DFT results

With HSE06 hybrid DFT, we obtain for TiSi(101)/Si(001) interface with interstitial O (1.69×10¹⁴/cm²) (remark: another sort of site lies lower; an idealized interface; the same calculation in r2SCAN failed its lab check) an interface segregation energy E_seg with respect to bulk Si of -0.28 eV, a segregation energy from bulk TiSi of -1.22 eV, a ΔE for impurity transfer (bulk Si → bulk TiSi) of 0.94 eV and an electron barrier change due to interface doping, ΦBn(doped) − ΦBn(clean) of -0.08 eV.

Calculations on MoSi2(001)/Si(110) interface with interstitial H (1.59×10¹⁴/cm²) with r2SCAN meta-GGA (remark: the contact is strongly strained; an idealized interface; this method failed its lab check) yield an interface segregation energy E_seg with respect to bulk Si of -1.58 eV, a segregation energy from bulk MoSi2 of -0.95 eV and a ΔE for impurity transfer (bulk Si → bulk MoSi2) of -0.64 eV.